Calculated properties

MgRuTaO6 [P4_2nm] by DFT-r2SCAN => distance to the next valence band of its spin 0.02 eV
La2NpPuN6 [P2_1/c] by DFT-r2SCAN => distance to the next valence band of its spin 0.00 eV
Ca3MnO4 [Pmmm] by r2SCAN+U => distance to the next valence band of its spin 0.24 eV
MnHP2O7 [P2_1/c] by r2SCAN+U => distance to the next valence band of its spin 0.00 eV
Zn2AlCr3Se8 [R-3m] by DFT-r2SCAN => distance to the next valence band of its spin 0.00 eV
Li5WBr8 [Cmmm] by r2SCAN+U => distance to the next valence band of its spin 0.03 eV
VIrP [Pnma] by DFT-r2SCAN => distance to the next valence band of its spin 0.03 eV
RbCaPuCl6 [P-31c] by r2SCAN+rVV10 => distance to the next valence band of its spin 0.00 eV, distance to the valence top of the other spin 2.63 eV
C8H20Cl2CoN4O4 [P-1] by r2SCAN+rVV10 => distance to the next valence band of its spin 0.00 eV, distance to the valence top of the other spin 0.09 eV
NaTlTcF6 [P-31c] by DFT-r2SCAN => distance to the next valence band of its spin 0.00 eV
VAsO2Br [P2_1/m] by r2SCAN+U => distance to the next valence band of its spin 0.12 eV
KLi3Mn4F12 [Im-3] by r2SCAN+U => distance to the next valence band of its spin 0.00 eV